Computed values

[DFT-r2SCAN] monoclinic Fe-Co-Sn compound FeCoSn2 [P2/m, #10] (remark: metallic, and in good metals electrons carry most of the heat): bulk over shear modulus = 1.84, longitudinal sound speed = 4.72 km/s, transverse sound speed = 2.65 km/s, mean sound speed = 2.94 km/s, Debye temperature = 336 K, minimum lattice thermal conductivity = 0.82 W/(m K)